V2YSbO6 (space group R3) by DFT (r2SCAN) => magnetic moment 0.00 μB/formula unit